1. niobium triselenide in P21/m: r2SCAN+rVV10 cell volume V (Z = 6) 522.0 Å³, volume per atom 21.75 Å³